compound; method; remark; result
a-Hf₀.₅₈Al₀.₄₂O₁.₆₀₈N₀.₁₂₁; r2SCAN+rVV10; a learned potential made the glass; "harmonic specific heat at 500 K 0.416 J/(g K); harmonic specific heat at 600 K 0.433 J/(g K)"
amorphous 77.3TiO₂-14.7Nb₂O₅-8La₂O₃ (mol%); r2SCAN+rVV10; a learned potential made the glass; "harmonic specific heat at 100 K 0.214 J/(g K); harmonic specific heat at 150 K 0.333 J/(g K); harmonic specific heat at 200 K 0.425 J/(g K); harmonic specific heat at 250 K 0.495 J/(g K); harmonic specific heat at 300 K 0.546 J/(g K); harmonic specific heat at 400 K 0.613 J/(g K)"
amorphous Ta61Ti28Hf11 oxide; r2SCAN+rVV10; a learned potential made the glass; "harmonic specific heat at 100 K 0.140 J/(g K); harmonic specific heat at 150 K 0.209 J/(g K); harmonic specific heat at 200 K 0.264 J/(g K); harmonic specific heat at 250 K 0.305 J/(g K); harmonic specific heat at 300 K 0.336 J/(g K); harmonic specific heat at 400 K 0.378 J/(g K)"
Ni₆₆W₃₄ metallic glass; DFT-r2SCAN; "a learned potential made the glass; some cells are partly ordered"; "harmonic specific heat at 100 K 0.147 J/(g K); harmonic specific heat at 150 K 0.190 J/(g K); harmonic specific heat at 200 K 0.211 J/(g K); harmonic specific heat at 250 K 0.222 J/(g K); harmonic specific heat at 300 K 0.229 J/(g K); harmonic specific heat at 400 K 0.236 J/(g K)"
amorphous 68.2ZrO₂-17.6Ta₂O₅-14.1SiO₂ (mol%); r2SCAN+rVV10; a learned potential made the glass; "harmonic specific heat at 100 K 0.154 J/(g K); harmonic specific heat at 150 K 0.239 J/(g K); harmonic specific heat at 200 K 0.306 J/(g K); harmonic specific heat at 250 K 0.356 J/(g K); harmonic specific heat at 300 K 0.394 J/(g K); harmonic specific heat at 400 K 0.443 J/(g K)"
amorphous B74N26 at 2.911 g/cm³; r2SCAN+rVV10; a learned potential made the glass; "harmonic specific heat at 500 K 1.48 J/(g K); harmonic specific heat at 600 K 1.64 J/(g K)"
amorphous Si oxynitride with 20% N; r2SCAN+rVV10; a learned potential made the glass; "harmonic specific heat at 500 K 0.967 J/(g K); harmonic specific heat at 600 K 1.03 J/(g K)"
a-Si₈₅N₁₅ (2.255 g/cm3); r2SCAN+rVV10; a learned potential made the glass; "harmonic specific heat at 500 K 0.862 J/(g K); harmonic specific heat at 600 K 0.889 J/(g K)"
a-Sb₅₃Te₄₇; r2SCAN+rVV10; a learned potential made the glass; "harmonic specific heat at 100 K 0.170 J/(g K); harmonic specific heat at 150 K 0.185 J/(g K); harmonic specific heat at 200 K 0.192 J/(g K); harmonic specific heat at 250 K 0.195 J/(g K); harmonic specific heat at 300 K 0.196 J/(g K); harmonic specific heat at 400 K 0.198 J/(g K)"
amorphous Al65Si35 oxide; r2SCAN+rVV10; a learned potential made the glass; "harmonic specific heat at 100 K 0.238 J/(g K); harmonic specific heat at 150 K 0.404 J/(g K); harmonic specific heat at 200 K 0.549 J/(g K); harmonic specific heat at 250 K 0.669 J/(g K); harmonic specific heat at 300 K 0.767 J/(g K); harmonic specific heat at 400 K 0.908 J/(g K)"
a-Sb₂₄Ge₁₀Se₆₆; r2SCAN+rVV10; a learned potential made the glass; "harmonic specific heat at 500 K 0.277 J/(g K); harmonic specific heat at 600 K 0.278 J/(g K)"
a-Ge₂₇Ag₁₈Te₃₀Se₂₅; r2SCAN+rVV10; a learned potential made the glass; "harmonic specific heat at 100 K 0.199 J/(g K); harmonic specific heat at 150 K 0.226 J/(g K); harmonic specific heat at 200 K 0.238 J/(g K); harmonic specific heat at 250 K 0.245 J/(g K); harmonic specific heat at 300 K 0.248 J/(g K); harmonic specific heat at 400 K 0.252 J/(g K)"
amorphous Ti88Sr12 oxide; r2SCAN+rVV10; a learned potential made the glass; "harmonic specific heat at 500 K 0.765 J/(g K); harmonic specific heat at 600 K 0.793 J/(g K)"
amorphous Fe67Zr20B13; DFT-r2SCAN; a learned potential made the glass; "harmonic specific heat at 500 K 0.415 J/(g K); harmonic specific heat at 600 K 0.420 J/(g K)"
a-Hf₀.₇La₀.₃O₀.₇₄N₀.₇₄; r2SCAN+rVV10; a learned potential made the glass; "harmonic specific heat at 500 K 0.297 J/(g K); harmonic specific heat at 600 K 0.305 J/(g K)"
Fe₆₇B₂₆P₇ metallic glass; DFT-r2SCAN; a learned potential made the glass; "harmonic specific heat at 500 K 0.546 J/(g K); harmonic specific heat at 600 K 0.558 J/(g K)"